DFT results

* Mg6ZnFeO8 (space group P4/mmm): r2SCAN+U magnetic moment 0.0 μB/atom
* ZnCo4Fe6GeO16 (space group Cm): r2SCAN+U magnetic moment 1.1 μB/atom
* RbSrMnI5 (space group C2/c): r2SCAN+U+rVV10 magnetic moment 0.0 μB/atom
* K4VF6 (space group R-3c): r2SCAN+U magnetic moment 0.0 μB/atom
* Y3Ru8B6 (space group Fmmm): r2SCAN magnetic moment 0.0 μB/atom
* NbMn2O6 (space group C2/m): HSE06 magnetic moment 0.8 μB/atom
* Ba3CaPt2O9 (space group C2/c): r2SCAN magnetic moment 0.1 μB/atom
* AuFeIBr3 (space group P1): r2SCANh magnetic moment 0.0 μB/atom
* NiAs-type magnesium telluride (space group P63/mmc): r2SCAN+rVV10 magnetic moment 0.0 μB/atom
* Rb3LiNp3Se8 (space group R-3m): r2SCAN+rVV10 magnetic moment 0.0 μB/atom
* FeCl3, sheet: r2SCAN+rVV10 (remark: not the ground state) magnetic moment 1.2 μB/atom
* TiSnO2 (space group Cmc21): r2SCAN+U+rVV10 (remark: the magnetic order is undecided) magnetic moment 0.0 μB/atom
* Ba7SrPb4Ti4O24 (space group P-43m): r2SCAN magnetic moment 0.0 μB/atom
* MoCo (space group Pm-3m), on the lattice of TiCo: r2SCAN+SOC magnetic moment 1.2 μB/atom
* Gd2Pd6In (space group P-3m1): r2SCAN+SOC magnetic moment 1.6 μB/atom
* vanadium tribromide (space group P-1): r2SCAN+U+rVV10 magnetic moment 0.5 μB/atom
* PtCrTaO6 (space group P42nm): r2SCAN+U magnetic moment 0.0 μB/atom
* Ta2Ti2MoP5 (space group P-6m2): LDA+SOC magnetic moment 0.0 μB/atom
* TaReP2 (space group P-6m2): r2SCAN magnetic moment 0.0 μB/atom
* L12 PuAl3, +4.5% biaxial strain in the (001) plane, other dimensions held: LDA magnetic moment 0.0 μB/atom
* InTa3N6 (space group Ibca): r2SCAN magnetic moment 0.0 μB/atom
* (110)-oriented HfCoNiIn surface (space group F-43m), 8.7 Å film: PBEsol magnetic moment 0.0 μB/atom
* Dy3Pt5Ga6 (space group Immm): r2SCAN (remark: 4f moments left out) magnetic moment 0.0 μB/atom
* K2InAlSn4 (space group Cc): r2SCAN+rVV10 magnetic moment 0.0 μB/atom
* KNa2CuF8 (space group P-1): r2SCAN magnetic moment 0.0 μB/atom
* Mo2OCl8 (space group C2/m): r2SCAN+U+rVV10 magnetic moment 0.2 μB/atom
* Cs2CaH4 (space group I4/mmm): r2SCAN magnetic moment 0.0 μB/atom
* (010)-oriented Fe2Co2Al7 surface (space group C2/m), 3.7 Å film: PBEsol magnetic moment 0.5 μB/atom
* Ag2FeCuP2O8 (space group P-4): r2SCAN+rVV10 magnetic moment 0.4 μB/atom
* Zr3NiRu2 (space group P4/mmm): r2SCAN magnetic moment 0.0 μB/atom
* Cu2Te2O5Br2 (space group P-4): r2SCAN+U magnetic moment 0.0 μB/atom
* K3Na2ZnF9 (space group P-3m1): r2SCAN magnetic moment 0.1 μB/atom